First-principles data

With r2SCAN meta-GGA, we obtain for Sc6As2PSe3 (C2/m) an energy above the convex hull of 8 meV atom⁻¹, a cohesive energy (E_coh) of 5.20 eV atom⁻¹, an electronic density of states at the Fermi level N(E_F) of 0.39 per eV per atom, a bare Sommerfeld coefficient of 11.2 mJ/(mol K²) and a calculated density of 4.71 g/cm³. With r2SCAN+rVV10, we obtain for amorphous C46H32Si12B10 at 2.359 g/cm³ (remark: a learned potential made the glass) a vibrational entropy at 300 K of 0.722 k_B per atom and a zero-point energy (ZPE) of 190 meV atom⁻¹. With r2SCAN, harmonic, at constant volume, we obtain for Ti5C4O (R-3m) a r2SCAN harmonic phonon heat capacity at 298 K of 179 J/(mol K). With PBEsol+DMFT, we obtain for the (100) surface of CoGaGe (P4/nmm) (3.9 Å film) a linear specific heat coefficient γ of 11.754 mJ/(mol K²). Calculations on ScNiCu (Cmcm) with r2SCAN meta-GGA yield an energy above the convex hull of 14 meV atom⁻¹, a cohesive energy (E_coh) of 4.54 eV atom⁻¹, an electronic density of states at the Fermi level N(E_F) of 0.67 per eV per atom, a bare Sommerfeld coefficient of 4.71 mJ/(mol K²) and a calculated density of 6.38 g/cm³. Calculations on Zr2Te2Se (P-3m1) with r2SCAN+rVV10 yield an energy above the convex hull of 77 meV atom⁻¹, a cohesive energy (E_coh) of 5.13 eV atom⁻¹, an electronic density of states at the Fermi level N(E_F) of 0.33 per eV per atom, a bare Sommerfeld coefficient of 3.95 mJ/(mol K²), a calculated density of 6.43 g/cm³ and a formation energy per atom including spin-orbit coupling of -1.190 eV atom⁻¹. With r2SCAN meta-GGA, we obtain for the CuZn phase a volume change on formation from the elements of -3.83 %, an enthalpy of formation of -20.8 kJ/mol, an E_hull (compound itself excluded from the hull) of -1.36 kJ/mol, a Young's modulus of 101 GPa, a volume modulus of elasticity of 134 GPa and a rigidity modulus of 37 GPa. Calculations on intermetallic HfVCr4 (F-43m) with r2SCAN meta-GGA yield an energy above the convex hull of 171 meV atom⁻¹, a cohesive energy (E_coh) of 3.99 eV atom⁻¹, an electronic density of states at the Fermi level N(E_F) of 0.57 per eV per atom, a bare Sommerfeld coefficient of 8.10 mJ/(mol K²), a calculated density of 8.97 g/cm³ and a formation energy per atom including spin-orbit coupling of 0.167 eV atom⁻¹. With r2SCAN+rVV10, we obtain for calcium lanthanum telluride (CaLa2Te3) (P-3m1) an energy above the convex hull of 16 meV atom⁻¹, a cohesive energy (E_coh) of 4.89 eV atom⁻¹, an electronic density of states at the Fermi level N(E_F) of 0.47 per eV per atom, a bare Sommerfeld coefficient of 6.60 mJ/(mol K²), a calculated density of 5.85 g/cm³ and a formation energy per atom including spin-orbit coupling of -1.848 eV atom⁻¹. With r2SCAN meta-GGA, we obtain for intermetallic Dy2Au2In (P4/mbm) (remark: 4f levels left out) an energy above the convex hull of 0.0 meV atom⁻¹, an electronic density of states at the Fermi level N(E_F) of 0.62 per eV per atom, a bare Sommerfeld coefficient of 7.30 mJ/(mol K²), a calculated density of 11.97 g/cm³ and a formation energy per atom including spin-orbit coupling of -0.939 eV atom⁻¹. With PBEsol+DMFT, we obtain for intermetallic Co5Al3 (Cmmm) a linear specific heat coefficient γ of 149.60 mJ/(mol K²). With r2SCAN meta-GGA, we obtain for niobium vanadium boride (Nb2VB6) (P6/mmm) an energy above the convex hull of 21 meV atom⁻¹, a cohesive energy (E_coh) of 6.82 eV atom⁻¹, an electronic density of states at the Fermi level N(E_F) of 0.29 per eV per atom, a bare Sommerfeld coefficient of 6.12 mJ/(mol K²) and a calculated density of 6.28 g/cm³. With r2SCAN meta-GGA, we obtain for YSc4Pt5 (P4/mmm) an energy above the convex hull of 29 meV atom⁻¹, a cohesive energy (E_coh) of 6.16 eV atom⁻¹, an electronic density of states at the Fermi level N(E_F) of 0.45 per eV per atom, a bare Sommerfeld coefficient of 10.6 mJ/(mol K²), a calculated density of 11.26 g/cm³ and a formation energy per atom including spin-orbit coupling of -1.275 eV atom⁻¹. With r2SCAN meta-GGA, we obtain for amorphous Fe73Al18Ta9 (remark: a learned potential made the glass; some cells are partly ordered) a vibrational entropy at 300 K of 3.54 k_B per atom and a zero-point energy (ZPE) of 38.3 meV atom⁻¹. With r2SCAN+U, we obtain for Tl2Ni(SO4)2·6H2O (P21/c) a S_vib(50 K) of 90 J/(mol K), a S_vib(100 K) of 202 J/(mol K), a S_vib(200 K) of 384 J/(mol K), a S_vib(298 K) of 533 J/(mol K), a S_vib(600 K) of 877 J/(mol K) and a S_vib(1000 K) of 1184 J/(mol K). Calculations on the (110) surface of RuPt2Ni2Al5 (P4mm) (4.2 Å film) with PBEsol+DMFT yield a linear specific heat coefficient γ of 15.66 mJ/(mol K²).